Simulation summary

At the r²SCAN+rVV10 level, SrTiO3(100)/MgSc2S4(100) shows a work of separation of 1.05 J/m², a shortest distance across of 2.09 Å and an interface dipole of -1.57 eV. According to r²SCAN+rVV10, CaPtO3(110)/t-HfO2(100) has a work of separation of 2.55 J/m², a shortest distance across of 2.03 Å and an interface dipole of 0.622 eV.